First-principles data

Ca2Mg2CuP3 (P63/mmc); r2SCAN+rVV10; calculated band-gap energy 0.72 eV